Simulation summary

TiTa₅Ir₂ [No. 115] by DFT-r2SCAN -> Ti–Ta nearest-neighbor distance 2.54 angstrom, d_NN(Ta–Ta) 2.56 angstrom, Ta–Ir nearest-neighbor distance 2.84 angstrom
YNi₃Si [No. 99] by DFT-r2SCAN -> Ni–Si nearest-neighbor distance 2.23 angstrom, Y–Ni nearest-neighbor distance 2.86 angstrom
LiBaP [P-6m2] by r2SCAN+rVV10 -> Li–P nearest-neighbor distance 2.54 angstrom, Ba–P nearest-neighbor distance 3.39 angstrom
RbK₄AuP₂ [No. 194] by r2SCAN+rVV10 -> Au–P nearest-neighbor distance 2.39 angstrom, K–P nearest-neighbor distance 3.17 angstrom, Rb–Au nearest-neighbor distance 3.27 angstrom
LaRhIrAl₅ [No. 44] by DFT-r2SCAN -> Rh–Al nearest-neighbor distance 2.35 angstrom, Ir–Al nearest-neighbor distance 2.38 angstrom, La–Ir nearest-neighbor distance 3.29 angstrom
Ca₂PtIrO₆ [No. 12] by DFT-r2SCAN -> Ir–O nearest-neighbor distance 1.96 angstrom, Pt–O nearest-neighbor distance 2.02 angstrom, Ca–O nearest-neighbor distance 2.31 angstrom
BaCa₃Te₄ [No. 194] by r2SCAN+rVV10 -> Ca–Te nearest-neighbor distance 3.19 angstrom, Ba–Te nearest-neighbor distance 3.45 angstrom
BaGaN [No. 63] by DFT-r2SCAN -> Ga–N nearest-neighbor distance 1.82 angstrom, Ba–N nearest-neighbor distance 2.70 angstrom
Hf₅Sn₄ [No. 193] by DFT-r2SCAN -> Hf–Sn nearest-neighbor distance 2.86 angstrom, d_NN(Hf–Hf) 2.94 angstrom
Zr2NbC3 [Pnma] by DFT-r2SCAN -> Nb–C nearest-neighbor distance 2.27 angstrom, Zr–C nearest-neighbor distance 2.31 angstrom
Sr₂Zn₅Ga₃ [No. 115] by DFT-r2SCAN -> Zn–Ga nearest-neighbor distance 2.55 angstrom, d_NN(Zn–Zn) 2.55 angstrom, d_NN(Ga–Ga) 2.61 angstrom, Sr–Ga nearest-neighbor distance 3.31 angstrom
MgPtAuIn [P4mm] by DFT-r2SCAN -> Mg–Pt nearest-neighbor distance 2.78 angstrom, Mg–Au nearest-neighbor distance 2.82 angstrom, Pt–In nearest-neighbor distance 2.82 angstrom
NiPO₄ [No. 5] by r2SCAN+U -> P–O nearest-neighbor distance 1.54 angstrom, Ni–O nearest-neighbor distance 1.84 angstrom
MgTiN₂ [No. 62] by DFT-r2SCAN -> Ti–N nearest-neighbor distance 1.92 angstrom, Mg–N nearest-neighbor distance 2.10 angstrom
Co₂Si [No. 57] by DFT-r2SCAN -> Co–Si nearest-neighbor distance 2.28 angstrom
CoMnO₃ [No. 12] by r2SCAN+U -> Mn–O nearest-neighbor distance 1.81 angstrom, Co–O nearest-neighbor distance 1.92 angstrom
Sc₄Ru₂ZnSn [No. 166] by DFT-r2SCAN -> Sc–Zn nearest-neighbor distance 2.76 angstrom, Sc–Ru nearest-neighbor distance 2.79 angstrom, Sc–Sn nearest-neighbor distance 2.90 angstrom
C16H12Cl2CuN2O6 [P-1] by r2SCAN+rVV10 -> H–O nearest-neighbor distance 0.98 angstrom, H–C nearest-neighbor distance 1.08 angstrom, C–O nearest-neighbor distance 1.30 angstrom, N–C nearest-neighbor distance 1.30 angstrom, d_NN(C–C) 1.37 angstrom, O–Cl nearest-neighbor distance 1.44 angstrom
CePa₃N₄ [No. 65] by DFT-r2SCAN -> Pa–N nearest-neighbor distance 2.42 angstrom, Ce–N nearest-neighbor distance 2.54 angstrom
YPt₅Si [No. 123] by DFT-r2SCAN -> Pt–Si nearest-neighbor distance 2.47 angstrom, Y–Pt nearest-neighbor distance 2.83 angstrom
Rh₄IrPd [No. 123] by DFT-r2SCAN -> d_NN(Rh–Rh) 2.68 angstrom, Rh–Ir nearest-neighbor distance 2.69 angstrom, d_NN(Pd–Pd) 2.70 angstrom
C10H14B2Cl4MnN2O4 [P-1] by r2SCAN+rVV10 -> Mn–Cl nearest-neighbor distance 2.48 angstrom
Dy₃NiAlS₇ [No. 173] by DFT-r2SCAN -> Al–S nearest-neighbor distance 2.23 angstrom, Ni–S nearest-neighbor distance 2.42 angstrom, Dy–S nearest-neighbor distance 2.74 angstrom
Tb₂CuB₈O₁₆ [No. 14] by DFT-r2SCAN -> B–O nearest-neighbor distance 1.34 angstrom, Cu–O nearest-neighbor distance 1.94 angstrom, Tb–O nearest-neighbor distance 2.29 angstrom
Na₂ThGeS₄ [No. 10] by DFT-r2SCAN -> Th–S nearest-neighbor distance 2.75 angstrom, Ge–S nearest-neighbor distance 2.76 angstrom, Na–S nearest-neighbor distance 2.92 angstrom
CsLiYI₅ [No. 15] by r2SCAN+rVV10 -> Li–I nearest-neighbor distance 2.72 angstrom, Y–I nearest-neighbor distance 3.00 angstrom, Cs–I nearest-neighbor distance 3.72 angstrom
Sm₂USe₅ [No. 62] by r2SCAN+rVV10 -> U–Se nearest-neighbor distance 2.77 angstrom, Sm–Se nearest-neighbor distance 2.97 angstrom
Ti₂Pd₂AlSb [No. 122] by DFT-r2SCAN -> Ti–Pd nearest-neighbor distance 2.55 angstrom, Pd–Al nearest-neighbor distance 2.59 angstrom, Pd–Sb nearest-neighbor distance 2.67 angstrom
Ce₆PaS₁₂ [No. 148] by r2SCAN+rVV10 -> Pa–S nearest-neighbor distance 2.63 angstrom, Ce–S nearest-neighbor distance 2.77 angstrom
Al2PuBr8 [C2/c] by r2SCAN+rVV10 -> Al–Br nearest-neighbor distance 2.25 angstrom, Pu–Br nearest-neighbor distance 3.03 angstrom
YCu₄Ga₆ [No. 187] by DFT-r2SCAN -> Cu–Ga nearest-neighbor distance 2.46 angstrom, Y–Ga nearest-neighbor distance 3.12 angstrom
(H₃O)Zr₂(PO₄)₃ [No. 5] by DFT-r2SCAN -> H–O nearest-neighbor distance 0.97 angstrom, P–O nearest-neighbor distance 1.52 angstrom, Zr–O nearest-neighbor distance 2.03 angstrom